When GePtW [Pnma] is calculated with r2SCAN+SOC (remark: doubtful: the cell's symmetry or starting geometry may have kept it from a lower structure), the unit cell volume (Z = 4) is 182.4 Å³. When AgAl2Cu2 [R-3m] is calculated with EAM (force field), the volume of the unit cell (hexagonal axes, Z = 3) is 224.7 Å³. We ran PBE+U on AgCoO6Sn2 [C222] and found that its conventional cell volume is 405.0 Å³ and its number of atoms in the cell is 20. We ran r2SCAN+rVV10 on Ni2Zn3Zr [P6/mmm] and found that its unit cell volume (6 atoms) is 82.98 Å³.